Computed values

According to r²SCAN, Gd5C6Cl3 (C2/m) has a partial DOS of Gd 5d states at EF per eV and Gd atom of 0.36, a partial DOS of Gd 4f states at EF per eV and Gd atom of 0.058, a partial DOS of C 2p states at EF per eV and C atom of 0.18 and a partial DOS of Cl 3p states at EF per eV and Cl atom of 0.026.
At the r2SCAN+U+rVV10 shifted to the HSE06 gap level, RbTiI3 (C2/m) shows a theoretical absorption onset energy minus bandgap of 0.17 eV, a threshold energy for direct absorption of 10 per micrometer of 2.72 eV, an α_direct at λ = 589 nm of 0.00 per μm and a photovoltaic efficiency limit of a 0.5 μm film from direct optical transitions of 9.9 %.
According to r²SCAN, Zr6PtSe2 (P-62m) has an average atomic basin volume of zirconium from Bader analysis of 17.6 Å^3, an average atomic basin volume of platinum from Bader analysis of 26.7 Å^3 and an average atomic basin volume of selenium from Bader analysis of 24.7 Å^3.
At the r²SCAN level, MgNi5As3 (Cmcm) shows a NN Ni–As separation of 2.27 Å and a NN Mg–As separation of 2.75 Å.
At the r²SCAN level, IrGe4 (P3_121) shows a magnetic moment of 0.00 μ_B/atom.
According to r²SCAN, Cu(O2)(SeO3) (P212121) has an average atomic basin volume of copper from Bader analysis of 12.1 Å^3, an average atomic basin volume of selenium from Bader analysis of 15.6 Å^3 and an average atomic basin volume of oxygen from Bader analysis of 14.8 Å^3.
According to r²SCAN, Sr2Rh5Bi4 (Fmmm) has a lightness in the CIE L*a*b* color space of 75, a CIELAB a* of -1, a CIELAB b* of 3 and a C* (CIELAB color) of 3.
At the r2SCAN+rVV10 level, Fe4S5 (P4/n) shows a shear modulus G of 16.0 GPa, a Young modulus of 39.6 GPa, a Poisson ratio (ν) of 0.24, a ρ_calc of 3.52 g/cc, an inverse volume compressibility of 22.5 GPa and a universal anisotropy index A^U of 1.3.
At the r2SCAN+rVV10 level, Ba5Sb4 (Cmce) (absolute temperature 300 K) shows a lattice thermal conductivity along the a axis within a single 100 nm grain of 0.71 W/m-K, a single-grain lattice thermal conductivity κl (b axis, 100 nm grain) of 0.74 W/m-K and an intragrain lattice thermal conductivity along c for a grain size of 100 nm of 0.82 W/m-K.
At the r2SCAN+rVV10 level, CuAu-type NaBi shows a hyperbolic bandwidth of 2.08 eV and an avg. Im ε_inter for λ from 800 to 2500 nm of 1.4.
According to HSE, a vacancy of Y next to interstitial H in cubic Y2O3 (Ia-3) (remark: the host may rearrange around v_Y–H_i(+2); the host may rearrange around v_Y(+2); a lower state of v_Y(+2) may be missing) has a pair binding energy for Fermi level at the host's own trapped hole's level (positive means attraction) of 0.40 eV.
According to r2SCAN shifted to the HSE06 gap, BaFeN2 (Cmce) has a theoretical absorption onset energy minus bandgap of 0.30 eV, a threshold energy for direct absorption of 10 per micrometer of 1.77 eV, an α_direct at λ = 589 nm of 36 per μm and a photovoltaic efficiency limit of a 0.5 μm film from direct optical transitions of 22.0 %.
According to PBEsol, with HSE06's band energies, SnS2 (P4_2/nmc) has an acoustic scattering fraction of the p-type resistivity ρac/ρ (nearest 5%) of 10 %, a momentum relaxation time τm for holes of 4 fs, a μp ∥ c (uniaxial crystal) of 2 cm2/V·s, a hole mobility along the highest-mobility axis (full matrix elements) of 6 cm2/V·s, an abs(S) at nh = 10¹⁸ cm⁻³ (same model) of 690 μV K⁻¹ and a density of states effective mass m*d of holes from HSE06 bands of 7.39 m_e.
At the r2SCAN+rVV10 level, SbAsO4 (P2_1/m) shows an elastic tensor component C46 of 4.8 GPa.
At the GGA-PBEsol level, L10 NiPt (P4/mmm) (-1.2% biaxial strain in the (100) plane) shows a unit-cell parameter c of 3.534 Å, a ρ_calc of 16.62 g/cc, an average distance from each atom to its closest neighbor of 2.590 Å, a shortest Ni–neighbor distance in the first coordination shell of 2.590 Å, a longest Ni–X distance (X = first-shell neighbor) of 2.710 Å and a strain perpendicular to the (100) plane of 1.161 %.
At the HSE12 level, Zr4AsSe5 (C2/m) ((001)-plane biaxial strain: +2.4%) shows a V/N of 24.2 Å3/atom.
According to r²SCAN, BaAu2Si2 (Fddd) has a reflectivity (450 nm) of 48 %, a reflectivity (550 nm) of 47 %, a reflectivity (633 nm) of 48 % and a reflectivity (650 nm) of 49 %.
At the HSE level, Sr5GeAs2 (P-1) shows a theoretical smallest valence-to-conduction band separation at the same k-point of 0.18 eV and a ρ_calc of 4.07 g/cc.
According to r²SCAN, Cu2FeInS4 (I-42m) (absolute temperature 300 K) has a lattice thermal conductivity along the a axis within a single 100 nm grain of 4.1 W/m-K, a single-grain lattice thermal conductivity κl (b axis, 100 nm grain) of 4.1 W/m-K and an intragrain lattice thermal conductivity along c for a grain size of 100 nm of 3.6 W/m-K.
According to r²SCAN, the (211) zinc blende GeSi surface has a surface energy σ of 1.40 J m-2.
According to r2SCAN+rVV10, Cu3Ga3Te4Se2 (Cc) has an electron band mass of 0.10 m_e.
At the r²SCAN level, the 119Sn Mössbauer spectrum of Ba2CrSnO6 (I4/mmm) shows a Sn Mössbauer isomer shift with respect to CaSnO3 or SnO2 of 0.09 mm/s, a quadrupole splitting (QS) at the Sn site of 0.51 mm/s, a zz component of the Sn electric-field-gradient tensor in its principal axis system of -6.16 ×10²¹ V/m² and a (Vxx − Vyy)/Vzz at the Sn site of 0.02.
According to DD-RSH-CAM, the H_i defect in Ag2HfF6 (P-62m) has a (+/−) thermodynamic transition level above the valence band edge of 5.45 eV and a (+/−) thermodynamic transition level below the conduction band edge of 1.80 eV.
According to HISS, the Au_Ag^{0} defect (site 1 of 7) in AuAg12Sn3 (Amm2) (32-atom supercell) has a D(E) averaged from about 0.4 eV below to about 0.4 eV above EF of 0.240 states/eV per atom.